Computed values

Mn3Fe2Si3(10-11) surface (P6_3/mcm), Mn-terminated, with FeSi beneath; r2SCAN meta-GGA; moment within spheres of topmost atoms (Mn) 3.83 μB; moment within spheres of topmost atoms (Fe) 2.48 μB
Gd2HfO5(001) surface (Cmcm), Gd-terminated, with O beneath; r2SCAN meta-GGA; moment within spheres of topmost atoms (Gd) 6.75 μB
Gd4Zr3O12(111) surface (P-1), O-terminated, with O and O beneath; r2SCAN meta-GGA; moment within spheres of topmost atoms (Gd) 6.85 μB
Ni3Pt(112) surface (I4/mmm), Ni3Pt-terminated, with Ni3Pt beneath; r2SCAN meta-GGA; moment within spheres of topmost atoms (Ni) 0.95 μB; moment within spheres of topmost atoms (Pt) 0.35 μB